[r2SCAN+rVV10] Ti3C2O2 in P-3m1: volume of the conventional unit cell (Z = 2) = 149.1 Å³, volume per atom = 10.65 Å³
[PET-OMat-S+D3(BJ) (machine-learned potential)] Hg3ZnS2Te2 in Pmm2, no. 25: volume of the conventional unit cell = 228.3 Å³, number of formula units Z = 1
[DFT (PBE)] In2NAs in P3m1, no. 156: volume of the conventional unit cell = 266.0 Å³, number of formula units Z = 3
[DFT (PBEsol)] AgInTeSe in Pc, no. 7: volume of the conventional unit cell (Z = 4) = 481.2 Å³
[rVV10] Na2In2SiS6 in Cc, no. 9: volume of the conventional unit cell = 1102 Å³, number of formula units Z = 4, volume per atom = 25.04 Å³
[EAM (force field)] FeCo3 in P4/mmm, no. 123: volume of the conventional unit cell (Z = 1) = 45.00 Å³
[MACE-MPA-0 (machine-learned potential)] Cs5AuSb2 in R-3m, no. 166: volume of the conventional unit cell (hexagonal axes, Z = 3) = 1111 Å³
[PET-OMATPES (a learned potential that was trained on r2SCAN), at its own relaxed structure and not DFT's] InBr3 in C2/m, no. 12: volume of the conventional unit cell (Z = 4) = 528.8 Å³, volume per atom = 33.05 Å³
[r2SCAN+D3(BJ)-ATM] CaZnVO4 in Imma, no. 74: volume of the conventional unit cell (Z = 4) = 337.0 Å³
[DFT (r2SCAN)] BaLa2PtO5 in P4/mbm, no. 127: volume of the conventional unit cell (18 atoms) = 283.7 Å³
[DFT (r2SCAN)] Sr2Mn2O5 in Pbam, no. 55: volume of the conventional unit cell = 224.3 Å³, number of formula units Z = 2
[mBEEF] RuPt2CuAl2 in P-4m2: volume of the conventional unit cell (6 atoms) = 97.65 Å³
[r2SCAN+rVV10] KBi2O4 in R32, no. 155: volume of the conventional unit cell (hexagonal axes, 42 atoms) = 873.6 Å³
[DFT (PBE)] ZnGeN2 in P21/c, no. 14: volume of the conventional unit cell (Z = 4) = 198.1 Å³, volume per atom = 12.38 Å³
[DFT (PBEsol)] Zn3S2Se in P31m, no. 157: volume of the conventional unit cell (12 atoms) = 243.1 Å³
[DFT (r2SCAN)] monoclinic BaCO3 in P21/m: volume of the conventional unit cell (Z = 2) = 156.9 Å³